Calculated properties

With r²SCAN, we obtain for the neutral selenium vacancy (VSe) in tetragonal ZrLa₂N₂Se₂ [I4/mmm] (Se-rich limit) (remark: Another defect let the crystal relax to a form that is 4 meV per atom lower, so the crystal is unstable at 0 K) a formation energy of 3.82 eV.

With HSE06, we obtain for the neutral tellurium vacancy (VTe) (site 1 of 3) in monoclinic ordered PbSe₀.₂₅Te₀.₇₅ [C2/m] (48 atoms per supercell, pure elements as reference) (remark: doubtful: it includes the strain energy of another functional's geometry) a formation energy of 2.34 eV.

Calculations on the neutral tellurium vacancy (VTe) in rhombohedral Y₈SiTe₃Se₃ [R3̄m] (Te-rich limit) with r2SCAN+rVV10 yield a formation energy of 4.02 eV.

Calculations on the neutral nitrogen vacancy (VN) (site 5 of 6) in monoclinic ordered Sc₀.₇₅Al₀.₂₅N [P2/m] (32 atoms per supercell, pure elements as reference) with LDA (remark: doubtful: it includes the strain energy of another functional's geometry) yield a formation energy of 4.59 eV.

With MACE-MPA-0 (machine-learned potential), we obtain for a neutral magnesium self-interstitial (Mgᵢ) in hexagonal Mg₁₄GaSn intermetallic [P6̄m2] (32 atoms per supercell, pure elements as reference) (remark: doubtful: a label or description may not fit the structure that was computed) a formation energy of 1.30 eV.

Calculations on the neutral phosphorus vacancy (VP) (site 3 of 4) in orthorhombic ordered AlP₀.₇₅As₀.₂₅ [Amm2] (32 atoms per supercell, pure elements as reference) with SevenNet-0 (machine-learned potential) yield a formation energy of 3.72 eV.

With r²SCAN, we obtain for a neutral Zr vacancy in Zr4Co4Si7 [I4/mmm] (site 8i at 0.2 0 0, Zr-rich) a formation energy of 3.72 eV.